Computed values

r²SCAN+U+rVV10 shifted to the HSE06 gap predicts that Cs2VI2Br4 (space group I4/mmm) has a calculated onset above band gap of 0.32 eV, an onset of direct absorption at 10 per μm of 1.64 eV, a direct absorption at 589 nm of 3.6 per μm and an efficiency of an ideal solar cell 0.5 μm thick by direct absorption of 24.4 %.
r²SCAN shifted to the HSE06 gap predicts that AuNa<sub>2</sub>NpO<sub>6</sub> (space group C2/m) has a calculated onset above band gap of 0.25 eV, an onset of direct absorption at 10 per μm of 3.33 eV, a direct absorption at 589 nm of 0.00 per μm and an efficiency of an ideal solar cell 0.5 μm thick by direct absorption of 15.0 %.
r²SCAN+rVV10 shifted to the HSE06 gap predicts that CdSb<sub>2</sub>Se<sub>4</sub> (space group C2/m) has a calculated onset above band gap of 0.41 eV, an onset of direct absorption at 10 per μm of 2.11 eV, a direct absorption at 589 nm of 9.3 per μm and an efficiency of an ideal solar cell 0.5 μm thick by direct absorption of 21.2 %.
r²SCAN shifted to the HSE06 gap gives YAm2TaO6 (space group P21/c) a calculated onset above band gap of 0.13 eV, an onset of direct absorption at 10 per μm of 1.95 eV, a direct absorption at 589 nm of 19 per μm and an efficiency of an ideal solar cell 0.5 μm thick by direct absorption of 25.4 %.
r²SCAN+rVV10 shifted to the HSE06 gap predicts that Sr3GeSe4 (space group Pmm2) has a calculated onset above band gap of 0.04 eV, a direct absorption at 589 nm of 8.2 per μm and an efficiency of an ideal solar cell 0.5 μm thick by direct absorption of 27.4 %.
r²SCAN+rVV10 shifted to the HSE06 gap gives Bi<sub>2</sub>Ra<sub>2</sub>Zn (space group Ibam) a calculated onset above band gap of 0.08 eV, an onset of direct absorption at 10 per μm of 1.46 eV, a direct absorption at 589 nm of 35 per μm and an efficiency of an ideal solar cell 0.5 μm thick by direct absorption of 24.0 %.
r²SCAN shifted to the HSE06 gap gives Ag<sub>2</sub>AlF<sub>8</sub>Pb (space group P-1) a calculated onset above band gap of 0.10 eV, an onset of direct absorption at 10 per μm of 0.83 eV, a direct absorption at 589 nm of 2.1 per μm and an efficiency of an ideal solar cell 0.5 μm thick by direct absorption of 16.9 %.
r²SCAN+rVV10 shifted to the HSE06 gap gives LiNpSe<sub>4</sub>Tl<sub>2</sub> (space group P2/m) a calculated onset above band gap of 0.27 eV, an onset of direct absorption at 10 per μm of 1.02 eV, a direct absorption at 589 nm of 20 per μm and an efficiency of an ideal solar cell 0.5 μm thick by direct absorption of 8.8 %.
r²SCAN+rVV10 shifted to the HSE06 gap predicts that Pt<sub>2</sub>S<sub>6</sub>V (space group P-1) has a calculated onset above band gap of 0.07 eV, a direct absorption at 589 nm of 12 per μm and an efficiency of an ideal solar cell 0.5 μm thick by direct absorption of 28.4 %.
r²SCAN+rVV10 shifted to the HSE06 gap predicts that AmCl<sub>8</sub>Cs<sub>2</sub> (space group C2/m) has a calculated onset above band gap of 0.03 eV, an onset of direct absorption at 10 per μm of 3.34 eV, a direct absorption at 589 nm of 0.00 per μm and an efficiency of an ideal solar cell 0.5 μm thick by direct absorption of 16.2 %.
r²SCAN+U shifted to the HSE06 gap gives Li<sub>2</sub>MoNa<sub>2</sub>O<sub>4</sub> (space group P-1) a calculated onset above band gap of 0.97 eV, an onset of direct absorption at 10 per μm of 4.01 eV, a direct absorption at 589 nm of 0.76 per μm and an efficiency of an ideal solar cell 0.5 μm thick by direct absorption of 9.4 %.
r²SCAN shifted to the HSE06 gap + SOC gives AuBa<sub>8</sub>Bi<sub>5</sub> (space group I-4) a calculated onset above band gap of 0.14 eV, an onset of direct absorption at 10 per μm of 1.08 eV, a direct absorption at 589 nm of 40 per μm and an efficiency of an ideal solar cell 0.5 μm thick by direct absorption of 16.9 %.
r²SCAN+rVV10 shifted to the HSE06 gap predicts that Al<sub>2</sub>CaTe<sub>4</sub> (space group P4/nbm) has a calculated onset above band gap of 0.84 eV, an onset of direct absorption at 10 per μm of 3.29 eV, a direct absorption at 589 nm of 0.079 per μm and an efficiency of an ideal solar cell 0.5 μm thick by direct absorption of 7.1 %.
r²SCAN+U shifted to the HSE06 gap predicts that Co<sub>3</sub>Cu<sub>2</sub>Mn<sub>3</sub>O<sub>16</sub> (space group Cm) has a calculated onset above band gap of 0.02 eV, an onset of direct absorption at 10 per μm of 1.60 eV, a direct absorption at 589 nm of 43 per μm and an efficiency of an ideal solar cell 0.5 μm thick by direct absorption of 32.0 %.
r²SCAN+rVV10 shifted to the HSE06 gap predicts that AgBaLaSeTe<sub>2</sub> (space group Cmcm) has a calculated onset above band gap of 0.54 eV, an onset of direct absorption at 10 per μm of 2.92 eV, a direct absorption at 589 nm of 0.069 per μm and an efficiency of an ideal solar cell 0.5 μm thick by direct absorption of 12.9 %.
r²SCAN+rVV10 shifted to the HSE06 gap gives InK<sub>2</sub>Te<sub>4</sub>Tl (space group I-42m) a calculated onset above band gap of 0.84 eV, an onset of direct absorption at 10 per μm of 2.13 eV, a direct absorption at 589 nm of 8.0 per μm and an efficiency of an ideal solar cell 0.5 μm thick by direct absorption of 12.4 %.